formula & method & remark & Cahill-Pohl minimum thermal conductivity at 300 K [W/(m K)] & Cahill-Pohl minimum thermal conductivity at high temperature [W/(m K)] & longitudinal speed of sound [km/s] & transverse speed of sound [km/s] \\
\hline
melt-quenched amorphous Ge–Te–Se (50 at.% Ge, 12 at.% Te and 38 at.% Se) & r2SCAN+rVV10 & a learned potential made the glass; its conductivities tend to be high & 0.35 & 0.36 & 2.75 & 1.53 \\
melt-quenched amorphous As–Te–Se (17 at.% As, 64 at.% Te and 19 at.% Se) & r2SCAN+rVV10 & a learned potential made the glass; its conductivities tend to be high & 0.23 & 0.23 & 2.13 & 1.14 \\